## RhPdPt [P3m1]
r²SCAN results
hydrostatic bulk modulus: 207 GPa

## Ta$_2$Ru$_5$ [R-3m]
HSE results
density of states within about 0.2 eV of the Fermi level: 0.927 states/eV per atom